Computed values

LiHF2 in R-3m / r²SCAN+rVV10 / unit cell volume (hexagonal axes, Z = 3) 97.68 Å³
CuInSe2 in Pmn2_1 / PBE / unit cell volume 204.6 Å³ / number of atoms in the cell 8
HfHg in P2_1/m / r²SCAN / unit cell volume (12 atoms) 267.2 Å³
CdO4Zn3 in Cm / SevenNet-0 (machine-learned potential) / unit cell volume 430.7 Å³ / number of atoms in the cell 32
BaCeKO6Sb in F-43m / r²SCAN / unit cell volume 602.0 Å³ / number of atoms in the cell 40
BaMg2As2 in Pnma / r²SCAN+rVV10 / unit cell volume (20 atoms) 519.2 Å³
AuNiPb2 in P-3m1 / PBEsol / unit cell volume 85.42 Å³ / number of atoms in the cell 4
GaSbO4 in P1 / PBEsol / unit cell volume (Z = 4) 302.6 Å³
Hf3Si4Zr in Pmmm / PBEsol / unit cell volume (8 atoms) 136.9 Å³ / volume per atom 17.12 Å³
AsPTa2 in Imm2 / PET-MAD-S 1.6 (machine-learned potential) / unit cell volume 132.1 Å³ / number of atoms in the cell 8 / volume per atom 16.51 Å³
AsN4O4Sb3 in P1 / LDA / unit cell volume 213.3 Å³ / number of formula units Z 1 / volume per atom 17.77 Å³
BaHfO6ScSr in F-43m / HSE06 / unit cell volume 570.4 Å³ / number of formula units Z 4
NbGe in P213 / r²SCAN / unit cell volume (8 atoms) 135.4 Å³
AsAuSr in P-6m2 / PBEsol / unit cell volume 216.9 Å³ / number of atoms in the cell 9
I7LiZn in P1 / r²SCAN / unit cell volume 374.2 Å³ / number of atoms in the cell 9
Hf2N7Sc6 in P3m1 / r²SCAN / unit cell volume 183.8 Å³ / number of formula units Z 1
AgCo4Ni3 in C2/m / SevenNet-l3i5 (machine-learned potential) / unit cell volume (16 atoms) 188.7 Å³
AgAsIn2S2 in I-4m2 / LDA / unit cell volume (12 atoms) 293.6 Å³
Mg6SSeTe4 in C222 / PBE / unit cell volume 742.6 Å³ / number of atoms in the cell 24
ThCr2Si2-type As2BaPd2 / vdW-DF3-opt2 / unit cell volume (Z = 2) 211.0 Å³
BaH2Mg4Si2 in P4_2/mnm / r²SCAN / unit cell volume (Z = 2) 341.3 Å³
Co3Ga12Ir in Amm2 / PBEsol / unit cell volume 507.1 Å³ / number of atoms in the cell 32 / volume per atom 15.85 Å³
Fe3Al in Fm-3m / LDA (remark: doubtful: the run may have ended in a false, metastable or unconverged electronic or spin state) / unit cell volume (16 atoms) 170.1 Å³
orthorhombic BaO3Si / r²SCAN / unit cell volume (20 atoms) 321.6 Å³ / volume per atom 16.08 Å³